Computed values

Formula & Space group & System & Theory & Result \\
\hline
RhSb3S8 & R-3m & - & r²SCAN+rVV10 & S$_{vib}$(50 K) 38 J/(mol K); S$_{vib}$(100 K) 115 J/(mol K); S$_{vib}$(200 K) 262 J/(mol K); S$_{vib}$(298 K) 366 J/(mol K); S$_{vib}$(600 K) 565 J/(mol K); S$_{vib}$(1000 K) 716 J/(mol K) \\
Zn$_2$Ni$_6$CN & P4/mmm & - & r2SCAN & E$_{hull}$ 50 meV per atom; cohesive energy E$_c$ 4.44 eV per atom; density of states at the Fermi level 0.55 per eV per atom; bare linear specific-heat coefficient γ$_b$ 12.9 mJ/(mol K²); ρ 8.15 g cm⁻³ \\
FeCo2Ni2 & R3m & +1.5% biaxial strain in the (0001) plane, other dimensions held & PBEsol+DMFT & Sommerfeld constant 83.45 mJ/(mol K²) \\
Cu$_2$Sb in which Ni and Bi respectively replace 2 of 16 Cu and 2 of 8 Sb atoms & - & - & r2SCAN & volume change on formation from the elements -12.08 %; enthalpy of formation 0.0293 eV/atom; E$_{hull}$ (compound itself excluded from the hull) 0.0780 eV/atom \\
Al$_3$Rh$_3$PtCo & P4mm & - & PBEsol+DMFT & Sommerfeld constant 14.592 mJ/(mol K²) \\
LuFe2Si2 & I4/mmm & (100) surface, 7.7 Å film & PBEsol+DMFT & Sommerfeld constant 41.095 mJ/(mol K²) \\
YScIrPd & F-43m & - & r2SCAN & E$_{hull}$ 79 meV per atom; cohesive energy E$_c$ 5.78 eV per atom; density of states at the Fermi level 0.46 per eV per atom; bare linear specific-heat coefficient γ$_b$ 4.36 mJ/(mol K²); ρ 9.51 g cm⁻³; E$_{form}$ (SOC) -0.928 eV per atom \\
AlTaTi$_2$ & Cmcm & - & r2SCAN & E$_{hull}$ 11 meV per atom; cohesive energy E$_c$ 5.50 eV per atom; density of states at the Fermi level 0.63 per eV per atom; bare linear specific-heat coefficient γ$_b$ 5.96 mJ/(mol K²); ρ 7.55 g cm⁻³; E$_{form}$ (SOC) -0.270 eV per atom \\
Zn$_5$Tm & P6$_3$/mmc & - & r2SCAN & E$_{hull}$ 11 meV per atom; density of states at the Fermi level 0.24 per eV per atom; bare linear specific-heat coefficient γ$_b$ 3.48 mJ/(mol K²); ρ 8.43 g cm⁻³ \\
InFe$_2$Hf$_2$ & P4/mbm & on the lattice of Ti2Fe2In & PBEsol+DMFT & Sommerfeld constant 18.655 mJ/(mol K²) \\
Sn$_3$AuAs & C2/m & - & r²SCAN+rVV10 & E$_{hull}$ 66 meV per atom; cohesive energy E$_c$ 3.49 eV per atom; density of states at the Fermi level 0.37 per eV per atom; bare linear specific-heat coefficient γ$_b$ 4.40 mJ/(mol K²); ρ 7.53 g cm⁻³; E$_{form}$ (SOC) -0.048 eV per atom \\
PtAu2Zn2 & Cmmm & - & r2SCAN & E$_{hull}$ 22 meV per atom; cohesive energy E$_c$ 3.43 eV per atom; density of states at the Fermi level 0.21 per eV per atom; bare linear specific-heat coefficient γ$_b$ 2.45 mJ/(mol K²); ρ 15.09 g cm⁻³; E$_{form}$ (SOC) -0.328 eV per atom \\
InPd$_3$Ba & Imma & - & r2SCAN & E$_{hull}$ 63 meV per atom; cohesive energy E$_c$ 3.94 eV per atom; density of states at the Fermi level 0.28 per eV per atom; bare linear specific-heat coefficient γ$_b$ 3.35 mJ/(mol K²); ρ 7.98 g cm⁻³ \\
Mg3WN3 & Cmcm & - & r2SCAN & S$_{vib}$(50 K) 4.9 J/(mol K); S$_{vib}$(100 K) 23.1 J/(mol K); S$_{vib}$(200 K) 73.5 J/(mol K); S$_{vib}$(298 K) 119.7 J/(mol K); S$_{vib}$(600 K) 224.0 J/(mol K); S$_{vib}$(1000 K) 308.7 J/(mol K) \\
Ti$_4$CoTe$_8$ & C2/m & - & r²SCAN+rVV10 & E$_{hull}$ 28 meV per atom; cohesive energy E$_c$ 4.18 eV per atom; density of states at the Fermi level 0.47 per eV per atom; bare linear specific-heat coefficient γ$_b$ 14.3 mJ/(mol K²); ρ 6.55 g cm⁻³; E$_{form}$ (SOC) -0.734 eV per atom \\
Sn$_3$La$_8$Te$_4$S & R-3m & - & r²SCAN+rVV10 & E$_{hull}$ 28 meV per atom; cohesive energy E$_c$ 5.18 eV per atom; density of states at the Fermi level 0.34 per eV per atom; bare linear specific-heat coefficient γ$_b$ 12.8 mJ/(mol K²); ρ 6.21 g cm⁻³; E$_{form}$ (SOC) -1.602 eV per atom \\